{"formula": "orthorhombic Ru1 Sc1 Y2", "sg": "Imm2", "xc": "DFT (r2SCAN)", "mean Bader charge (Y) [e]": 0.98, "mean Bader charge (Sc) [e]": 0.89, "mean Bader charge (Ru) [e]": -2.81}
{"formula": "monoclinic La4 N2 S2 Se1", "sg": "C2/m", "xc": "r2SCAN+rVV10", "mean Bader charge (La) [e]": 1.84, "mean Bader charge (N) [e]": -1.65, "mean Bader charge (Se) [e]": -1.28, "mean Bader charge (S) [e]": -1.39}
{"formula": "orthorhombic Au2 Sr1", "sg": "Imma", "xc": "DFT (r2SCAN)", "mean Bader charge (Sr) [e]": 1.45, "mean Bader charge (Au) [e]": -0.73}
{"formula": "orthorhombic K1 Li1 Np2 Te4", "sg": "Cmcm", "xc": "r2SCAN+rVV10", "mean Bader charge (K) [e]": 0.82, "mean Bader charge (Li) [e]": 0.87, "mean Bader charge (Np) [e]": 1.67, "mean Bader charge (Te) [e]": -1.25}
{"formula": "rhombohedral Ni1 O6 Sc2 Sn1", "sg": "R3", "xc": "r2SCAN+U", "mean Bader charge (Ni) [e]": 1.34, "mean Bader charge (Sc) [e]": 2.11, "mean Bader charge (Sn) [e]": 2.51, "mean Bader charge (O) [e]": -1.35}
{"formula": "trigonal C2 Cr6 N1", "sg": "P-31m", "xc": "DFT (r2SCAN)", "mean Bader charge (Cr) [e]": 0.83, "mean Bader charge (C) [e]": -1.63, "mean Bader charge (N) [e]": -1.70}
{"formula": "PrCu2In", "sg": "Fm-3m", "xc": "DFT (r2SCAN)", "mean Bader charge (Pr) [e]": 1.34, "mean Bader charge (Cu) [e]": -0.56, "mean Bader charge (In) [e]": -0.22}
{"formula": "monoclinic Ir1 La3 Pt1", "sg": "C2/m", "xc": "DFT (r2SCAN)", "mean Bader charge (La) [e]": 1.27, "mean Bader charge (Ir) [e]": -1.98, "mean Bader charge (Pt) [e]": -1.84}
{"formula": "rhombohedral C3 Nb4", "sg": "R3m", "xc": "DFT (r2SCAN)", "mean Bader charge (Nb) [e]": 1.37, "mean Bader charge (C) [e]": -1.83}
{"formula": "orthorhombic Co1 Li1 O3 Rb1", "sg": "Cmcm", "xc": "r2SCAN+U", "mean Bader charge (Rb) [e]": 0.83, "mean Bader charge (Li) [e]": 0.91, "mean Bader charge (Co) [e]": 1.63, "mean Bader charge (O) [e]": -1.12}
{"formula": "monoclinic C10H12N2", "sg": "P21/c", "xc": "r2SCAN+rVV10", "mean Bader charge (C) [e]": 0.13, "mean Bader charge (H) [e]": 0.12, "mean Bader charge (N) [e]": -1.34}
{"formula": "orthorhombic Al1 Ir6 Ti5", "sg": "Immm", "xc": "DFT (r2SCAN)", "mean Bader charge (Ti) [e]": 1.54, "mean Bader charge (Ir) [e]": -1.65, "mean Bader charge (Al) [e]": 2.17}
{"formula": "Sr5Al5Bi", "sg": "P-6m2", "xc": "DFT (r2SCAN)", "mean Bader charge (Sr) [e]": 1.25, "mean Bader charge (Al) [e]": -0.83, "mean Bader charge (Bi) [e]": -2.06}
{"formula": "monoclinic Ag2 As3 Rb1 Se6", "sg": "P21/c", "xc": "r2SCAN+rVV10", "mean Bader charge (Rb) [e]": 0.83, "mean Bader charge (Ag) [e]": 0.31, "mean Bader charge (As) [e]": 0.49, "mean Bader charge (Se) [e]": -0.49}
{"formula": "cubic Cu1 Rh1 Sc1 Zr1", "sg": "F-43m", "xc": "DFT (r2SCAN)", "mean Bader charge (Sc) [e]": 1.56, "mean Bader charge (Zr) [e]": 1.48, "mean Bader charge (Rh) [e]": -2.00, "mean Bader charge (Cu) [e]": -1.04}
{"formula": "NiI2F2", "sg": "Cmmm", "xc": "r2SCAN+U+rVV10", "mean Bader charge (Ni) [e]": 1.12, "mean Bader charge (I) [e]": 0.15, "mean Bader charge (F) [e]": -0.71}